First-principles data

Calculations on trigonal Mg2Y3Ga [P-3m1] with hybrid DFT (HSE06) yield an electronic DOS in a window of about ±0.2 eV centered on the Fermi energy of 0.606 states/eV per atom. Calculations on Ti2SiGe3 [C2] with AM05 yield an electronic DOS in a window of about ±0.2 eV centered on the Fermi energy of 0.368 states/eV per atom. Calculations on Y3GaSe2 [Immm] (+2% biaxial strain in the (001) plane, other dimensions held) with revTPSS yield an electronic DOS in a window of about ±0.2 eV centered on the Fermi energy of 0.245 states/eV per atom. Calculations on the (001) surface plane of cubic CaRhP [P2_13] (12.3 Å thin film) with hybrid DFT (HSE06) yield an electronic DOS in a window of about ±0.2 eV centered on the Fermi energy of 0.364 states/eV per atom. Calculations on hexagonal molybdenum monoarsenide [P-6m2] (ε_[0001] = -1%, uniaxial) with optB86b-vdW yield an electronic DOS in a window of about ±0.2 eV centered on the Fermi energy of 0.480 states/eV per atom, an avg. Fermi velocity vF of 5.201 10⁵ m/s, an intraband plasma frequency ωp (isotropic average) of 4.866 eV, an in-plane Drude plasma frequency of 4.625 eV, an ωp ∥ c of 5.315 eV and a ⟨ρλ⟩ (orientational average) of 12.41 10⁻¹⁶ Ω m². With r2SCAN+SOC, we obtain for trigonal TiSnTe4 [P3m1] (ε_biax = +0.75% in the (0001) plane) an electronic DOS in a window of about ±0.2 eV centered on the Fermi energy of 0.436 states/eV per atom. With BEEF-vdW, we obtain for antiperovskite La3InO [Pm-3m] an electronic DOS in a window of about ±0.2 eV centered on the Fermi energy of 0.723 states/eV per atom. Calculations on tetragonal CaMgLi [I4mm] with SCAN yield an electronic DOS in a window of about ±0.2 eV centered on the Fermi energy of 0.623 states/eV per atom and an avg. Fermi velocity vF of 4.989 10⁵ m/s. With DFT (PBEsol), we obtain for tetragonal CeRuAsO [P4/nmm] an electronic DOS in a window of about ±0.2 eV centered on the Fermi energy of 1.236 states/eV per atom, a spin polarisation in the vicinity of the Fermi level of 65.17 % and a maximum local spin moment of 0.508 μB. Calculations on tetragonal YScSb [I4/mmm] with DFT (PBEsol) yield an electronic DOS in a window of about ±0.2 eV centered on the Fermi energy of 1.377 states/eV per atom, a VRH shear modulus G of 42.28 GPa, an isotropic Young's modulus in the Voigt–Reuss–Hill (VRH) scheme of 106.9 GPa, an elastic constant C11 of 110.2 GPa, an elastic constant C12 of 54.22 GPa and an elastic constant C13 of 51.69 GPa. Calculations on hexagonal Zr6BSi2 [P-62m] (using the Ti6BSi2 cell parameters) with DFT (r2SCAN) yield an electronic DOS in a window of about ±0.2 eV centered on the Fermi energy of 0.775 states/eV per atom. With hybrid DFT (HSE06), we obtain for trigonal HfTi2In3 [P-3m1] an electronic DOS in a window of about ±0.2 eV centered on the Fermi energy of 0.601 states/eV per atom.